Tb<sub>2</sub>C<sub>2</sub>Te in C2/c by HSE06 => cell volume 404.0 Å³, number of formula units Z 4
HgW<sub>2</sub>Te<sub>4</sub> in Pm by vdW-DF3-opt2 => cell volume 196.3 Å³, number of formula units Z 1, volume per atom 28.05 Å³